DFT results

titanium disilicide (#71); r²SCAN; unit cell volume: 83.56 Å³; number of formula units Z: 2
AgPuTeSe (C2/m); r²SCAN+rVV10; cell volume V (Z = 4): 439.7 Å³
MoWCoNi2Si4 (#5); HSE; unit cell volume: 495.3 Å³; number of atoms in the cell: 36; volume per atom: 13.76 Å³
InCuSnS3 (#40); PET-OMat-S (machine-learned potential); unit cell volume: 508.0 Å³; number of atoms in the cell: 24
half-Heusler ScPdSb (#216); GGA-PBEsol; unit cell volume: 249.3 Å³; number of atoms in the cell: 12
PdBi2 (#140); r²SCAN; unit cell volume (Z = 4): 294.2 Å³
Ba2Al3GaO8 (#143); r²SCAN; cell volume: 212.1 Å³; number of formula units Z: 1
Ga4Se3S (#186); r²SCAN+rVV10; unit-cell volume: 380.8 Å³; number of formula units Z: 2
Li2Ni(PO4)F (#62); r²SCAN+U; conventional cell volume (Z = 8): 709.2 Å³
titanium disulfide (#166); r²SCAN+D4; cell volume (hexagonal axes, Z = 3): 181.3 Å³; volume per atom: 20.14 Å³
RbNaAgSb (#11); r²SCAN+rVV10; unit cell volume (Z = 2): 247.7 Å³
La2Ni2I (#12); r²SCAN; unit-cell volume (20 atoms): 529.8 Å³
RuSbAs (#31); r²SCAN; unit-cell volume (Z = 2): 114.9 Å³
Co6NiPtSi8 (#146); DFT-LDA; volume of the unit cell (hexagonal axes): 521.3 Å³; number of formula units Z: 3; volume per atom: 10.86 Å³
LaPdNiZn (#160); GGA-PBEsol; unit-cell volume (hexagonal axes): 224.3 Å³; number of formula units Z: 3; volume per atom: 18.69 Å³
YCd4O(BO3)3 (Cm); rev-vdW-DF2; volume of the unit cell: 432.4 Å³; number of atoms in the cell: 36; volume per atom: 12.01 Å³
AlNbN2Br2 (#6); PBE+D3(BJ); cell volume V: 103.6 Å³; number of formula units Z: 1
CaCuZnP2 (#156); r²SCAN; cell volume V: 90.60 Å³; number of formula units Z: 1; volume per atom: 18.12 Å³
magnesium peroxide (#71); HISS; volume of the conventional unit cell: 56.14 Å³; number of formula units Z: 2
RbK2InAs2 (Pbcm); r²SCAN+rVV10; cell volume V (24 atoms): 804.0 Å³
YSeO (#64); HSE; volume of the conventional unit cell: 429.7 Å³; number of atoms in the cell: 24; volume per atom: 17.90 Å³
TaWN2 (#157); SevenNet-0 (machine-learned potential) (remark: doubtful: it relaxed to a cell whose proportions differ from the given one's by over 8%); cell volume: 134.1 Å³; number of atoms in the cell: 12; volume per atom: 11.18 Å³
TaPt8 (#139); r²SCAN+SOC; volume of the unit cell: 277.2 Å³; number of atoms in the cell: 18; volume per atom: 15.40 Å³
ordered BiSbAs0.5P1.5 (#8); MACE-MPA-0 (machine-learned potential); volume of the unit cell (16 atoms): 420.4 Å³